First-principles data

Calculations on IrPSe in Pca2_1, orthorhombic with r²SCAN yield a one-dimensional r.m.s. amplitude of vibration of iridium atoms at 298 K of 0.047 Å, a one-dimensional r.m.s. amplitude of vibration of phosphorus atoms at 298 K of 0.055 Å and a one-dimensional r.m.s. amplitude of vibration of selenium atoms at 298 K of 0.054 Å.

Calculations on Na2Y2O(BO3)2 in P2_1/c, monoclinic with r²SCAN yield a one-dimensional r.m.s. amplitude of vibration of sodium atoms at 298 K of 0.121 Å, a one-dimensional r.m.s. amplitude of vibration of yttrium atoms at 298 K of 0.067 Å, a one-dimensional r.m.s. amplitude of vibration of boron atoms at 298 K of 0.076 Å and a one-dimensional r.m.s. amplitude of vibration of oxygen atoms at 298 K of 0.091 Å.

With r2SCAN+rVV10, we obtain for ScSbS3 in P2_1/m, monoclinic a one-dimensional r.m.s. amplitude of vibration of scandium atoms at 298 K of 0.096 Å, a one-dimensional r.m.s. amplitude of vibration of antimony atoms at 298 K of 0.101 Å and a one-dimensional r.m.s. amplitude of vibration of sulfur atoms at 298 K of 0.100 Å.

With r²SCAN, we obtain for ordered ZnTe0.2Se0.8 in I-4m2, tetragonal a one-dimensional r.m.s. amplitude of vibration of zinc atoms at 298 K of 0.113 Å, a one-dimensional r.m.s. amplitude of vibration of tellurium atoms at 298 K of 0.099 Å and a one-dimensional r.m.s. amplitude of vibration of selenium atoms at 298 K of 0.096 Å.

Calculations on C14 NbCo2 with r²SCAN yield a one-dimensional r.m.s. amplitude of vibration of niobium atoms at 298 K of 0.084 Å and a one-dimensional r.m.s. amplitude of vibration of cobalt atoms at 298 K of 0.075 Å.

With r2SCAN+rVV10, we obtain for tetragonal AgI in P4/nmm a one-dimensional r.m.s. amplitude of vibration of silver atoms at 298 K of 0.221 Å and a one-dimensional r.m.s. amplitude of vibration of iodine atoms at 298 K of 0.186 Å.

Calculations on Heusler MgNi2Sn with r²SCAN yield a one-dimensional r.m.s. amplitude of vibration of magnesium atoms at 298 K of 0.086 Å, a one-dimensional r.m.s. amplitude of vibration of nickel atoms at 298 K of 0.103 Å and a one-dimensional r.m.s. amplitude of vibration of tin atoms at 298 K of 0.077 Å.

With r²SCAN, we obtain for pyrite-type nickel diselenide a one-dimensional r.m.s. amplitude of vibration of nickel atoms at 298 K of 0.084 Å and a one-dimensional r.m.s. amplitude of vibration of selenium atoms at 298 K of 0.076 Å.